Calculated properties

At the r2SCAN level, orthorhombic Nb3Fe4Ge4 [Immm] shows a net magnetic moment μ of 0.0 μ_B/atom. According to r2SCAN, Ce3Os [Pnma] has a net magnetic moment μ of 0.9 μ_B/atom.